AuBr [P42/ncm] was studied in r²SCAN+rVV10, where its layer height h from lowest to highest nucleus equals 4.05 Å, its bulk interlayer spacing equals 6.30 Å and its shortest distance between atoms in adjacent layers equals 3.74 Å. V vacancy in scheelite-type LuVO4 [I41/a] was studied in r²SCAN with HSE06 band edges (remark: further charges may be stable), where its double acceptor level (−/2−) above Ev equals 2.65 eV, its double acceptor level (−/2−) below Ec equals 1.53 eV, its transition level (2−/5−) above Ev equals 3.02 eV and its transition level (2−/5−) below Ec equals 1.15 eV. Within r²SCAN+rVV10, Li2MgCd4SiTe8 [I-4m2] is found to have a bulk modulus B of 32 GPa. Within r2SCAN meta-GGA, a neutral vacant Co site (VCo) in α-Co3Sn2 (4c site (0.09, 0.25, 0.12), under Co-rich conditions) is found to have an E_f of -0.37 eV. Ti2NiGa [P4/mmm] was studied in r2SCAN meta-GGA, where its average on-site plus induced spin moment μs per Ti equals 0.74 μB. Within r2SCAN meta-GGA, LaY3Pd4 [Pm] is found to have an unscreened Drude plasma energy of 3.23 eV, a lowest unscreened intraband plasma energy over electric-field directions of 2.64 eV, a lowest plasmon excitation energy of 11.19 eV, a −Re(ε)/Im(ε) at a wavelength of 633 nm of 0.12, a solar absorptance αs (opaque) of 44 % and a luminous transmittance of a 10 nm thick film of 32 %. Within r²SCAN+SOC, holes in Li4NH [I41/a] is found to have a largest ratio of power factor to scattering time at 300 K of 23 ×10¹⁰ W/(m K² s), a largest ratio of power factor to scattering time at 600 K of 35 ×10¹⁰ W/(m K² s) and a largest ratio of power factor to scattering time at 900 K of 37 ×10¹⁰ W/(m K² s). Within r²SCAN with HSE06 band edges, Pt2Ge/InAlP2 (001) (remark: this method failed a lab check: a barrier's change between two contacts on one III–V crystal; this method failed a lab check: a barrier's change between two nitrides or other such compounds on Si or Ge) is found to have a ΦBn of 0.937 eV and a ΦBp of 1.30 eV.